Nb3V3Ir2 (space group Pmm2); r²SCAN; imaginary part of the interband dielectric function at 0.5 eV 83; imaginary part of the interband dielectric function at 0.75 eV 85; imaginary part of the interband dielectric function at 1 eV 61; imaginary part of the interband dielectric function at 1.25 eV 47; imaginary part of the interband dielectric function at 1.5 eV 48; imaginary part of the interband dielectric function at 2 eV 39